With r2SCAN+U+rVV10, we obtain for VO(H2PO2)2·H2O in C2/c an electrons per atom (filled shells, V 3d) of 3.0, a band centre from the valence band top (filled shells, V 3d) of -3.04 eV, an electrons per atom (filled shells, H 1s) of 0.8, a band centre from the valence band top (filled shells, H 1s) of -6.10 eV, an electrons per atom (filled shells, P 3p) of 1.9 and a band centre from the valence band top (filled shells, P 3p) of -6.60 eV. With r²SCAN, we obtain for Sr₂P₃ in Pnna a plasma frequency of 2.86 eV, a rms Fermi velocity of 5.13 ×10⁵ m/s, a resistivity times mean free path of 32.6 ×10⁻¹⁶ Ω m², a lowest plasma frequency of 0.76 eV, a highest plasma frequency of 3.71 eV and a resistivity times mean free path along best axis of 20.6 ×10⁻¹⁶ Ω m². With r²SCAN, we obtain for YCo₄Sn₂Ge₄ in I4̄2m a plasma frequency of 2.52 eV, a rms Fermi velocity of 3.39 ×10⁵ m/s, a resistivity times mean free path of 27.1 ×10⁻¹⁶ Ω m², a lowest plasma frequency of 1.97 eV, a highest plasma frequency of 2.76 eV and a resistivity times mean free path along best axis of 23.2 ×10⁻¹⁶ Ω m². With r²SCAN, we obtain for In5Te in Cmmm a density of 6.82 g/cm³.